First-principles data

We ran HSE06 on Mg4Ta2WO12 (R-3) and found that its theoretical least direct gap is 4.67 eV and its theoretical band gap with spin-orbit coupling is 4.42 eV.
We ran HSE06 on LiAg2CuCl4 (Pmn2_1) and found that its theoretical least direct gap is 2.79 eV and its theoretical band gap with spin-orbit coupling is 2.74 eV.
We ran r²SCAN+U on KMnF6 (P-1) and found that its theoretical least direct gap is 0.22 eV.
We ran HSE06 on GaNpSn2Br8 (P2/m) and found that its theoretical least direct gap is 2.95 eV.
We ran r²SCAN+U on Ce4PuO10 (I4/mmm) and found that its theoretical least direct gap is 1.65 eV and its theoretical band gap with spin-orbit coupling is 1.36 eV.
When Rb2CuHgF6 (I4/mmm) is calculated with HSE06, the theoretical least direct gap is 3.66 eV and the theoretical band gap with spin-orbit coupling is 3.60 eV.
We ran HSE06 on AmV2O5 (Pmmn) and found that its theoretical least direct gap is 0.51 eV.
When SrSi2O5 (Cmce) is calculated with GW (G0W0@r²SCAN), the theoretical least direct gap is 7.66 eV, the quasiparticle weight at valence top is 0.81, the quasiparticle weight at conduction bottom is 0.86, the theoretical band gap with spin-orbit coupling is 7.66 eV and the theoretical least direct gap with spin-orbit coupling is 7.66 eV.
We ran r²SCANh on SrTa3O6 (Immm) and found that its theoretical least direct gap is 0.45 eV, its density is 9.74 g/cm³ and its energy above competing phases is 63 meV/atom.
When Na6Co2O5 (P4_2/mnm) is calculated with r²SCAN+U, the theoretical least direct gap is 2.14 eV.
When BaZn2Sb2 (Pnma) is calculated with GW (G0W0@HSE06), the theoretical least direct gap is 0.41 eV, the quasiparticle weight at valence top is 0.78 and the quasiparticle weight at conduction bottom is 0.79.
When BaAu2VSe4 (I222) is calculated with HSE06, the theoretical least direct gap is 0.47 eV.